Simulation summary

At the the Bethe-Salpeter equation (on r2SCAN's bands) level, PrLuO3 (Pnma) shows a binding energy of the lowest singlet exciton by the Bethe-Salpeter equation of 0.904 eV, a best-polarised oscillator strength of the first bright exciton of 0.4 per nm³, a total oscillator strength of the first bright exciton of 0.146 per nm³, a separation of the lowest singlet from the first that isn't dark of 0.000 meV and a height of the first bright exciton above the lowest singlet of 1 meV.